| crystal | space group | method | result |
|---|---|---|---|
| Ga2TeSe | P-6m2 | PET-MAD-S 1.6+D3(BJ) (machine-learned potential) | conventional cell volume 218.0 Å³; number of formula units Z 2 |
| Cu2GaAlSe4 | I-4 | r2SCANh | conventional cell volume 346.9 Å³; number of formula units Z 2 |
| Mn2CoAgSb2 | R3m | MACE-MPA-0 (machine-learned potential) | conventional cell volume (hexagonal axes) 349.5 Å³; number of atoms in the cell 18 |
| Sc2Zr3S5 | P-6m2 | r2SCAN+rVV10 | conventional cell volume 177.3 Å³; number of atoms in the cell 10; volume per atom 17.73 Å³ |
| barium metatantalate | Fm-3m | DFT-HSE06 | conventional cell volume (36 atoms) 504.4 Å³ |
| YScAu2Ge2 | P3m1 | MS-PBEl | conventional cell volume (6 atoms) 117.7 Å³; volume per atom 19.62 Å³ |
| hexagonal praseodymium hydroxide | - | DFT-r2SCAN | conventional cell volume (Z = 2) 137.8 Å³ |
| SrLiIn4Pd2 | Immm | SG4 | conventional cell volume (16 atoms) 346.0 Å³ |